First-principles data

At the PET-MAD, by thermodynamic integration level, Ge4 Mo7 Si12 Ta1 [P4/mmm, #123] shows a T_m (universal MLIP) of 1750 K, a uMLIP-predicted latent heat of melting of 1027 kJ/mol and a volume change on melting (universal potential) of 14.3 %.
At the PET-MAD, by thermodynamic integration level, Mo1 Nb2 Si2 [P4/mbm, #127] shows a T_m (universal MLIP) of 2115 K, a uMLIP-predicted latent heat of melting of 179.5 kJ/mol and a volume change on melting (universal potential) of 4.9 %.
According to PET-MAD, by thermodynamic integration, B3 Hf2 [Cmcm, #63] has a T_m (universal MLIP) of 3239 K, a uMLIP-predicted latent heat of melting of 311.5 kJ/mol and a volume change on melting (universal potential) of 13.9 %.
As measured, TiSb2 (I4/mcm) has a melting point of 1010 °C (incongruent, peritectic, thermal analysis). At the PET-MAD, by thermodynamic integration level, TiSb2 [I4/mcm] shows a T_m (universal MLIP) of 1285 K, a uMLIP-predicted latent heat of melting of 72.6 kJ/mol and a volume change on melting (universal potential) of 14.2 %.
At the PET-MAD, by thermodynamic integration level, Bi2 Sr1 Zn1 [I4/mmm, #139] shows a T_m (universal MLIP) of 812 K, a uMLIP-predicted latent heat of melting of 52.4 kJ/mol and a volume change on melting (universal potential) of 5.8 %.
According to PET-OMat, by thermodynamic integration, Cu4 Gd1 Si4 Zr1 [P4/mmm, #123] has a T_m (universal MLIP) of 1520 K, a uMLIP-predicted latent heat of melting of 228 kJ/mol and a volume change on melting (universal potential) of 3.9 %.